DFT results

Ta5MoSi2 [P-4m2] by r2SCAN meta-GGA => energy of formation -0.34 eV/atom
YTi2Nb [P4/mmm] by r2SCAN meta-GGA => states at the Fermi level per eV per atom of its element (Y 4d) 1.00, states at the Fermi level per eV per atom of its element (Ti 3d) 1.24, states at the Fermi level per eV per atom of its element (Nb 4d) 0.51
Sc3Pd2In [P4/mmm] by r2SCAN meta-GGA => width of hyperbolic range 0.00 eV, mean interband ε2 from 800 to 2500 nm 21
M-LiTa3O8, Ta antisite on the Li site by DD-RSH-CAM => zero phonon line (hole capture at charge +3) 4.54 eV, relaxation energy (hole capture at charge +3) 1.06 eV, mean phonon energy (hole capture at charge +3) 85 meV, lower bound on the Huang Rhys factor (hole capture at charge +3) 12.4, classical barrier to nonradiative capture (hole capture at charge +3) 2.86 eV, emission peak if radiative (hole capture at charge +3) 3.48 eV